First-principles data

| Compound | Space group | Theory | Volume [Å³/atom] |
|---|---|---|---|
| Y5Sc3 | P4mm, no. 99 | DFT-r2SCAN | 30 |